[r²SCAN+U+rVV10] TlAg2MoBr8 (space group P-1): m_dh* = 3.4 m₀, N_v at 300 K = 1.6e+20 cm⁻³, valence-band separation E_v1 − E_v2 within the VBM spin channel = 0.03 eV
[r²SCAN+rVV10] ZrF4 (space group Ccce): m_dh* = 16 m₀, N_v at 300 K = 1.6e+21 cm⁻³, energy offset between the first and second valence bands = 0.00 eV
[r²SCAN+rVV10] ordered Sn0.5Ge0.5I2 (space group P2/m): m_dh* = 2.4 m₀, N_v at 300 K = 9.3e+19 cm⁻³, energy offset between the first and second valence bands = 0.39 eV
[r²SCAN+rVV10] ScPoBr (space group Pmmn): m_dh* = 0.70 m₀, N_v at 300 K = 1.5e+19 cm⁻³, energy offset between the first and second valence bands = 0.93 eV
[r²SCAN+rVV10] LiAlP2S6 (space group C2/c): m_dh* = 3.6 m₀, N_v at 300 K = 1.7e+20 cm⁻³, energy offset between the first and second valence bands = 0.03 eV
[r2SCAN] ferroelectric Sn2P2S6: m_dh* = 3.8 m₀, N_v at 300 K = 1.8e+20 cm⁻³, energy offset between the first and second valence bands = 0.00 eV
[r²SCAN+rVV10] Hg2CdGeF6 (space group C2/m): m_dh* = 6.4 m₀, N_v at 300 K = 4.1e+20 cm⁻³, energy offset between the first and second valence bands = 0.75 eV
[r²SCAN+rVV10] Ti2N2BrCl (space group Pmm2): m_dh* = 1.2 m₀, N_v at 300 K = 3.2e+19 cm⁻³, energy offset between the first and second valence bands = 0.29 eV